Calculated properties

| Compound | Space group | Theory | Result |
|---|---|---|---|
| BaPd2Al5 | Immm | MACE-MPA-0 (machine-learned potential) | unit cell volume (16 atoms) 320.3 Å³ |
| C6H18Cl2N2Pd | C2/m, #12 | r²SCAN+rVV10 | unit cell volume (58 atoms) 535.7 Å³; volume per atom 9.235 Å³ |
| SrRu2O6 | P-31m | r²SCAN | unit cell volume (Z = 1) 123.8 Å³; volume per atom 13.75 Å³ |
| ordered Hf0.5Ti0.5O2 | P21/c, #14 | WC | unit cell volume (12 atoms) 136.2 Å³ |
| EuAuZn2Ge | I4mm, #107 | HSE06 | unit cell volume (10 atoms) 205.7 Å³ |
| KCo2S2 | I4/mmm, #139 | GGA-PBE | unit cell volume (10 atoms) 178.0 Å³ |
| InAl3P2SbAs | Cm, #8 | HSE06 | unit cell volume 389.5 Å³; number of formula units Z 2 |
| Sr2CdPBi | P4/mmm | PET-MAD-S 1.6 (machine-learned potential) | unit cell volume 166.8 Å³; number of atoms in the cell 5 |
| Rb2AuRhI6 | P21/c, #14 | r²SCAN+rVV10 | unit cell volume (Z = 2) 710.8 Å³ |
| PtIrAl2 | I-4m2, #119 | r²SCAN+rVV10 | unit cell volume (Z = 2) 112.7 Å³ |
| BaAg2GaGe | I-4m2, #119 | GGA-PBEsol | unit cell volume 229.3 Å³; number of atoms in the cell 10 |
| vacancy-ordered double perovskite Rb2SnBr6 | Fm-3m | r²SCAN+rVV10 | unit cell volume 1187 Å³; number of atoms in the cell 36; volume per atom 32.98 Å³ |
| CdHgPCl | P3m1, #156 | MACE-MPA-0 (machine-learned potential) | unit cell volume (4 atoms) 117.3 Å³; volume per atom 29.31 Å³ |
| Ni2Se3 | P-31c, #163 | r²SCAN+rVV10 | unit cell volume (Z = 4) 344.0 Å³ |
| VRh | Cmmm, #65 | r²SCAN+rVV10 | unit cell volume 106.5 Å³; number of formula units Z 4 |
| GdKS2 | R-3m | MACE-MPA-0 (machine-learned potential) | unit cell volume (hexagonal axes) 322.6 Å³; number of formula units Z 3 |